Computed values

155Gd Mössbauer spectroscopy of orthorhombic GdGeMn [#62] was studied in r2SCAN, where its Gd Mössbauer isomer shift with respect to a source in SmPd₃ equals 0.44 mm/s.
Within r2SCAN+rVV10, 155Gd Mössbauer spectroscopy of orthorhombic CsCuGd₂SSe₃ [#63] is found to have a Gd Mössbauer isomer shift with respect to a source in SmPd₃ of 0.56 mm/s, a Gd Mössbauer quadrupole coupling constant e²qQ of 0.88 mm/s, an electric field gradient Vzz at Gd of 2.00 ×10²¹ V/m² and a quadrupole asymmetry parameter for gadolinium of 0.65.